Calculated properties

We ran r²SCAN+D4 on monoclinic Bi₂IBr (C2/m, #12) and found that its density is 6.66 g/cm³ and its energy above competing phases is 17 meV/atom.

When triclinic TlAgF₆ (P1̄, #2) is calculated with DFT-HSE06, the theoretical band gap is 2.8 eV.